Sr₂YSbO₆ in P2₁/c, No. 14 was studied in r²SCAN+U, at the ground state's structure, where its estimated depth of the Ce³⁺ 5d level below the conduction band edge equals 0.07 eV.